Computed values

crystal & symmetry & theory & remark & result \\
\hline
bulk Janus 2H-MoSeS & - & r2SCAN with spin–orbit coupling & The undoped crystal's own electrons and holes change the coefficient by 10 μV/K or more up to 10¹⁸ per cm³ at 900 K, and the second set's often at heavier doping and lower temperature too. Those values hang on the gap, and on giving electrons and holes the same relaxation time. r2SCAN usually makes a gap too narrow. HSE06 gives these bands a gap of 1.35 eV & undoped Seebeck coefficient at 600 K in the density-of-states scattering model 538 uV/K; undoped Seebeck coefficient at 900 K in the density-of-states scattering model 410 uV/K \\
TaNb$_2$Te$_4$S$_2$ & #156 & r2SCAN+rVV10 & - & n(Ta 5d) per atom summed over filled states 3.7; n(Nb 4d) per atom summed over filled states 4.3; occupied Nb 4d band center relative to the Fermi level -2.18 eV; n(Te 5s) per atom summed over filled states 1.8; occupied Te 5s band center relative to the Fermi level -10.99 eV; n(Te 5p) per atom summed over filled states 4.1 \\
amorphous Si26Te74 & - & r2SCAN+rVV10 & a learned potential made the glass & specific heat capacity in the harmonic approximation at 100 K 0.171 kJ/(kg K); specific heat capacity in the harmonic approximation at 150 K 0.199 kJ/(kg K); specific heat capacity in the harmonic approximation at 200 K 0.214 kJ/(kg K); specific heat capacity in the harmonic approximation at 250 K 0.224 kJ/(kg K); specific heat capacity in the harmonic approximation at 300 K 0.229 kJ/(kg K); specific heat capacity in the harmonic approximation at 400 K 0.236 kJ/(kg K) \\
Sc-Co-Ni-Ga compound Sc$_4$Co$_2$NiGa & #166 & r2SCAN & - & absorptive part ε$_2$ of the interband dielectric function averaged from 800 to 2500 nm 32 \\